DFT results

* hexagonal InCu2Sn (P-6m2, #187): PET-OMat-S (machine-learned potential) formation energy per atom -0.01 eV per atom
* cubic PdHgCd2 (Fm-3m, #225): r2SCAN formation energy per atom -0.17 eV per atom